Simulation summary

## N-terminated diamond(100) with a palladium overlayer
r2SCAN with HSE06 band edges results
remark: this method failed its lab check
electron barrier: 3.30 eV
hole barrier: 2.00 eV

## silicon(100) with a PtGa2 overlayer
r2SCAN with HSE06 band edges results
remark: this method failed a lab check: a barrier's change between two nitrides or other such compounds on Si or Ge
electron barrier: 0.747 eV
hole barrier: 0.372 eV

## magnesium(0001) coating on aluminum nitride (10−10) (wurtzite type)
r2SCAN+rVV10 with HSE06 band edges results
electron barrier: 2.82 eV
measured: Mg on AlN: Schottky barrier for electrons 1.64 eV (film, counter-electrode)

## Er3Si5 on Si(110), with segregated In
r2SCAN with HSE06 band edges results
remark: this method failed its lab check; 4f levels left out
electron barrier: 0.60 eV
hole barrier: 0.52 eV

## Im-3m Mo(100) on Fm-3m SrSe(100), fit 2
r2SCAN+rVV10 with HSE06 band edges results
remark: this method failed a lab check: a barrier's change between two metals on one substrate
electron barrier: 0.422 eV
hole barrier: 2.52 eV

## copper(100) contact to platinum(II) sulfide (101)
r2SCAN+rVV10 with HSE06 band edges results
remark: this method failed a lab check: a barrier's change between two metals on one substrate
electron barrier: 0.614 eV
hole barrier: 0.953 eV

## PdCu3(100) contact to barium stannate (100)
r2SCAN+rVV10 with HSE06 band edges results
remark: this method failed a lab check: a barrier's change between two metals on one substrate
electron barrier: -0.286 eV
hole barrier: 2.87 eV

## Ba3SnO(111) contact to hexagonal molybdenum ditelluride (0001)
r2SCAN+rVV10 with HSE06 band edges results
remark: this method failed a lab check: a barrier's change between two metals on one substrate
electron barrier: 0.25 eV
hole barrier: 0.96 eV

## neodymium monosulfide (100) contact to barium selenide (100)
r2SCAN+rVV10 with HSE06 band edges results
remark: this method failed a lab check: a barrier's change between two metals on one substrate; 4f levels left out
electron barrier: 0.107 eV
hole barrier: 2.56 eV

## chromium(100) contact to potassium phosphide (0001)
r2SCAN+rVV10 with HSE06 band edges results
remark: this method failed a lab check: a barrier's change between two metals on one substrate
electron barrier: 0.46 eV
hole barrier: 0.42 eV

## lead(110)/1L-GaSe
r2SCAN+rVV10 with HSE06 band edges results
remark: this method failed a lab check: a barrier's change between two contacts, against spectra
electron barrier: 0.592 eV
hole barrier: 2.40 eV

## zinc oxide (10-10) with an indium overlayer
r2SCAN with HSE06 band edges results
remark: this method failed its lab check
electron barrier: 0.01 eV
hole barrier: 2.49 eV
measured: In on ZnO: Schottky barrier for electrons 0.3 eV (300 K, n-type; average where reported values spread)

## tungsten monoboride (001) contact to indium arsenide (100)
r2SCAN+rVV10 with HSE06 band edges results
remark: this method failed a lab check: a barrier's change between two metals on one substrate
electron barrier: -0.257 eV
hole barrier: 0.548 eV

## NiSi2 on Ga2AsSb(001)
r2SCAN with HSE06 band edges results
remark: this method failed a lab check: a barrier's change between two contacts on one III–V crystal; this method failed a lab check: a barrier's change between two nitrides or other such compounds on Si or Ge
electron barrier: 0.16 eV
hole barrier: 0.26 eV

## hafnium ditelluride (0001) contact to hexagonal zinc sulfide (0001)A
r2SCAN+rVV10 with HSE06 band edges results
remark: this method failed a lab check: a barrier's change between two metals on one substrate
electron barrier: 1.24 eV
hole barrier: 2.20 eV

## osmium(0001) contact to NaScO2(0001)
r2SCAN+rVV10 with HSE06 band edges results
remark: this method failed a lab check: a barrier's change between two metals on one substrate
electron barrier: 4.99 eV
hole barrier: 0.80 eV

## yttrium monoselenide (100) contact to cubic zinc sulfide (110)
r2SCAN+rVV10 with HSE06 band edges results
remark: this method failed a lab check: a barrier's change between two metals on one substrate
electron barrier: 0.89 eV
hole barrier: 2.52 eV

## zirconium trialuminide (001) contact to HgCdTe2(001) [zincblende (100)]
r2SCAN+rVV10 with HSE06 band edges results
remark: this method failed a lab check: a barrier's change between two metals on one substrate
electron barrier: -0.318 eV
hole barrier: 0.751 eV

## Ga2AsSb(001) with an Au5Sn overlayer
r2SCAN with HSE06 band edges results
remark: this method failed its lab check
electron barrier: 0.27 eV
hole barrier: 0.15 eV

## silicon(111) with a rhenium monosilicide overlayer, with Mg segregation
r2SCAN with HSE06 band edges results
remark: this method failed its lab check
electron barrier: 0.24 eV
hole barrier: 0.88 eV

## Mo2N on CdSe(0001)
r2SCAN with HSE06 band edges results
remark: this method failed its lab check
electron barrier: -0.46 eV
hole barrier: 1.88 eV

## palladium(111) coating on scandium phosphate (100) (zircon type)
r2SCAN+rVV10 with HSE06 band edges results
electron barrier: 2.67 eV

## indium phosphide (100) with a samarium overlayer
r2SCAN with HSE06 band edges results
remark: this method failed a lab check: a barrier's change between two contacts on one III–V crystal; this method failed a lab check: a barrier's change between two nitrides or other such compounds on Si or Ge; 4f levels left out
electron barrier: -0.24 eV
hole barrier: 1.58 eV

## PtCoO2(01-12) contact to calcium sulfate (100)
r2SCAN+rVV10 with HSE06 band edges results
remark: this method failed a lab check: a barrier's change between two metals on one substrate
electron barrier: 4.41 eV
hole barrier: 3.81 eV